Sc4Sb2AsTe (space group #10), Mössbauer hyperfine parameters of 121Sb by r²SCAN => mean isomer shift δ with respect to InSb 1.39 mm/s
YSb3O9 (space group #63), Mössbauer hyperfine parameters of 121Sb by r²SCAN => mean isomer shift δ with respect to InSb 8.37 mm/s
Ca2Sb2S5 (space group #14), Mössbauer hyperfine parameters of 121Sb by r²SCAN+rVV10 => mean isomer shift δ with respect to InSb -4.70 mm/s
MnPd3Sb (space group P4/mmm), 121Sb Mössbauer spectrum by r²SCAN => mean isomer shift δ with respect to InSb 1.46 mm/s